Simulation summary

According to r2SCAN + spin-orbit coupling, AgAuSe [Cmcm] has a magnitude of the valence-band spin splitting of 0.00 meV, a valence-band spin-splitting strength αv of 0.00 eV Å, a magnitude of the conduction-band spin splitting of 0.00 meV and a linear spin-splitting coefficient of the conduction band of 0.00 eV Å.
At the r2SCAN + spin-orbit coupling level, NaPaN2 [R-3m] shows a magnitude of the valence-band spin splitting of 0.00 meV, a valence-band spin-splitting strength αv of 0.00 eV Å, a magnitude of the conduction-band spin splitting of 0.00 meV and a linear spin-splitting coefficient of the conduction band of 0.00 eV Å.
According to r2SCAN + spin-orbit coupling, Cs2TlBr5 [Pnma] has a magnitude of the valence-band spin splitting of 0.00 meV, a valence-band spin-splitting strength αv of 0.00 eV Å, a magnitude of the conduction-band spin splitting of 0.00 meV and a linear spin-splitting coefficient of the conduction band of 0.00 eV Å.
At the r2SCAN + spin-orbit coupling level, CrTh3N6 [Cmc2_1] shows a magnitude of the valence-band spin splitting of 41 meV and a magnitude of the conduction-band spin splitting of 12 meV.